Simulation summary

Calculations on BiPSe$_4$ [No. 15] with r2SCAN+rVV10 yield a density-of-states mass of conduction electrons of 1.1 mₑ, a N$_C$ (300 K) of 2.9e+19 cm⁻³, a gap to the next-higher conduction band of 0.53 eV, a hole mass of 1.2 mₑ, a m*$_{DOS}$,h of 2.8 mₑ and a valence band effective density of states N$_v$ at 300 K of 1.2e+20 cm⁻³. Calculations on Rb$_3$K$_3$SrI$_8$ [No. 166] with r2SCAN+rVV10 yield a density-of-states mass of conduction electrons of 0.35 mₑ, a N$_C$ (300 K) of 5.2e+18 cm⁻³, a gap to the next-higher conduction band of 0.42 eV, a hole mass of 3.3 mₑ, a m*$_{DOS}$,h of 4.7 mₑ and a valence band effective density of states N$_v$ at 300 K of 2.5e+20 cm⁻³.